[HSE06] CdGa2Cl4 (Pbam): computed least direct gap = 3.40 eV, computed band gap with spin-orbit coupling = 3.39 eV
[r²SCAN] NbSn₂ (Fddd): electrons per atom (filled shells, Nb 4d) = 4.5, band centre from the Fermi level (filled shells, Nb 4d) = -2.09 eV, electrons per atom (filled shells, Sn 5s) = 1.4, band centre from the Fermi level (filled shells, Sn 5s) = -7.21 eV, electrons per atom (filled shells, Sn 5p) = 2.5, band centre from the Fermi level (filled shells, Sn 5p) = -2.87 eV
[HSE06] Ge₂O₅W (P2₁/c): computed band gap = 3.20 eV
[r²SCAN] AlTiZn₂ (P4/mmm): shear modulus = 81 GPa, Young's modulus = 198 GPa
[r²SCAN] Al₂₂Mo₅ (Fdd2), (010) surface, top layer Al, then Al, Al and Mo: work function = 4.23 eV
[SCAN+rVV10] WPBi (I4/mmm) (remark: doubtful: it includes the strain energy of another functional's geometry): energy of formation = 0.06 eV per atom
[rev-vdW-DF2] Ba8Rh3Ag (R-3m), neutral Ba interstitial, 24-atom cell: density of states within about 0.4 eV of the Fermi level = 0.702 states/eV per atom
[r²SCAN] fergusonite LaNbO₄ (C2/c), -2% (010) biaxial strain: lowest optical phonon at the zone centre (negative if imaginary) = 80.37 cm⁻¹, mean electronic relative permittivity = 4.454, long-wavelength refractive index (mean over directions) = 2.110 [experiment: unstrained LaNbO4 (C2/c): refractive index 2.2 (at 589 nm, greatest principal value)]